First-principles data

With r²SCAN, we obtain for Th4Cm3O14 [C2/m] a total magnetic moment of 0.00 μB per formula unit.